DFT (r2SCAN) predicts that a C14 NbFe2(0001) slab (3 Fe termination above Nb) has a work function of 4.4 eV. DFT (r2SCAN) predicts that a cubic Laves phase HfFe2(111) slab (half a plane of Hf termination above 3 Fe) has a work function of 3.4 eV. DFT (r2SCAN) predicts that a Sc3SnB(110) slab (Pm-3m, no. 221) (half a plane of Sc termination above ScSnB) has a work function of 2.5 eV.